Calculated properties

Calculations on cubic barium palladium boride BaPd12B4 in Im-3 with r2SCAN meta-GGA yield a density ρ of 9.59 g/cm³, an E_hull (compound itself excluded from the hull) of 147 meV per atom, an E_coh of 4.68 eV/atom and a total density of states (TDOS) at EF of 0.30 per eV per atom.
With r2SCAN+rVV10, we obtain for monoclinic lithium hexachloroindate in C2/m a density ρ of 2.87 g/cm³, an E_hull (compound itself excluded from the hull) of 24 meV per atom and an E_coh of 3.37 eV/atom.
With DFT (PBE), we obtain for Ba3(PO4)2 in R-3m a density ρ of 5.06 g/cm³, an E_hull (compound itself excluded from the hull) of -116 meV per atom and an E_coh of 5.77 eV/atom. In the lab, Ba3(PO4)2 (R-3m) shows a density of 5.25 g/cm³.
With r2SCAN meta-GGA, we obtain for orthorhombic copper chromate in Cmcm a density ρ of 4.28 g/cm³ and an E_coh of 4.56 eV/atom.